Formula  Space group  Method  Result
Na3Pd4Tl2  Immm  DFT (r2SCAN)  mass density 7.26 g/cm3; energy relative to the most stable decomposition products 10 meV/atom; density of states at the Fermi level 0.34 per eV per atom
BiF6Na  R-3  r2SCAN+rVV10  mass density 4.88 g/cm3; energy relative to the most stable decomposition products -69 meV/atom; cohesive energy of the solid 3.49 eV per atom